When ThCr₂Si₂ in I4/mmm is calculated with r2SCAN, the ρ × λ (worst axis) is 37.7 ×10⁻¹⁶ Ω m².